DFT results

## strontium peroxide (SrO2) (space group I4/mmm), [100] axis strained uniaxially by -2%
MACE-MPA-0 (machine-learned potential) results
E_strained − E_unstrained: 2.205 meV per atom
applied uniaxial stress (σ > 0 for tension): -2.345 GPa

## ordered CuGaTe0.5S1.5 (space group C2), 300 K
r2SCAN meta-GGA results
wavenumber below which vibrational modes carry 50% of the heat current: 36 cm⁻¹
wavenumber below which vibrational modes carry 90% of the heat current: 61 cm⁻¹